compound	symmetry	system	method	remark	result
tetragonal Nb₅Ga₂Sb	I4/mcm, tetragonal	-	r²SCAN	-	shear modulus 104 GPa; Young's modulus 260 GPa; Poisson ratio 0.26; density 8.53 g/cm³; hydrostatic bulk modulus 178 GPa; universal anisotropy index 0.05
TbV4Fe8	I4/mmm	-	r²SCAN	-	bulk modulus 134 GPa
Ni3B	Pnma	dilute P solute	r²SCAN	it replaces B	heat of solution at saturation 0.30 eV; change of volume 6.6 Å³ per solute atom
CuGePSe	R3m	-	r²SCAN	-	interband ε2 (0.5 eV) 7.4; interband ε2 (0.75 eV) 6.5; interband ε2 (1 eV) 7.8; interband ε2 (1.25 eV) 8.8; interband ε2 (1.5 eV) 7.6; interband ε2 (2 eV) 4.7
NaLi2AsS4	I-42m	-	r²SCAN	-	electron effective mass 0.67 m_e
orthorhombic Cu₆Au₅Ga	Cmmm, orthorhombic	-	r²SCAN	-	elastic constant (C11) 191 GPa; elastic constant (C12) 130 GPa; elastic constant (C13) 144 GPa; elastic constant (C22) 192 GPa; elastic constant (C23) 142 GPa; elastic constant (C33) 162 GPa
Ca3Pm3TlSnN2	R-3m	-	r²SCAN+rVV10	-	volume 23.8 Å³/atom
monoclinic AgBSeS	Cc, monoclinic	-	HSE	-	calculated band gap 2.67 eV
NaCl-type ScBi	-	-	r²SCAN	-	electron phonon coupling lambda 0.10; three lowest branches share of lambda 35 %; superconducting temperature 0.00 K; superconducting temperature anisotropic 0.00 K; Sommerfeld coefficient with phonon enhancement 0.78 mJ/(K² mol of formula units); states of both spins at Fermi level 0.15 per eV per atom
triclinic Ba₂PN₃	P1̄, triclinic	-	r²SCAN	-	vibrational free energy (50 K) 67 meV/atom; vibrational free energy (100 K) 64 meV/atom; vibrational free energy (200 K) 50 meV/atom; vibrational free energy (298 K) 28 meV/atom; vibrational free energy (600 K) -73 meV/atom; vibrational free energy (1000 K) -262 meV/atom
orthorhombic Y₄IrGa₃	Pmm2, orthorhombic	-	r²SCAN	-	density 6.77 g/cm³; energy above competing phases 36 meV/atom; cohesive energy 4.79 eV/atom; states at Fermi level 0.77 per eV per atom
monoclinic CaY₄S₇	Cm, monoclinic	-	r²SCAN	-	vibrational free energy (50 K) 36 meV/atom; vibrational free energy (100 K) 33 meV/atom; vibrational free energy (200 K) 17 meV/atom; vibrational free energy (298 K) -10 meV/atom; vibrational free energy (600 K) -133 meV/atom; vibrational free energy (1000 K) -356 meV/atom
tetragonal BaGa₂Al₂	I4/mmm, tetragonal	-	r²SCAN	-	shear modulus 31.6 GPa; Young's modulus 79.2 GPa; Poisson ratio 0.25; density 4.76 g/cm³; hydrostatic bulk modulus 52.7 GPa; universal anisotropy index 0.26
rhombohedral BaSr₂Mn₂O₈	R3m, rhombohedral	-	GGA-PBEsol	-	volume 14.1 Å³/atom
Sr4TeS3	R-3m	-	HSE	-	calculated band gap 2.25 eV
orthorhombic Be₂CdSSe₂	Cmc2₁, orthorhombic	-	HSE	-	density 4.602 g/cm³; mean distance to the nearest neighbour 2.221 Å; lattice constant a 11.24 Å; lattice constant b 6.609 Å; lattice constant c 6.225 Å; mean distance from the Cd site to its 4 nearest neighbours 2.589 Å